Simulation summary

compound & space group & functional & remark & total spin moment [μB/formula unit] \\
\hline
trigonal LiCaPt$_2$Al$_2$ & #164 & r2SCAN+rVV10 & - & 0.00 \\
tetragonal BaEuTi$_2$O$_5$ & #107 & HSE & another spin order may be lower & 7.14 \\
cubic quadruple perovskite CaMn$_7$O$_{12}$ & - & r2SCAN+U & - & 27.0 \\
orthorhombic MnNi$_5$ & #38 & HSE & - & 7.98 \\
orthorhombic Cs$_2$Te$_3$ & #69 & GGA-PBE & - & 0.00 \\
triclinic Cu$_3$MgV$_4$O$_{14}$ & #1 & r2SCAN+U & the magnetic order is undecided & 1.00 \\
orthorhombic CaCo$_2$RhB$_2$ & #65 & r²SCAN & - & 0.00 \\
1T-TiTe$_2$ & - & r²SCAN & - & 0.00 \\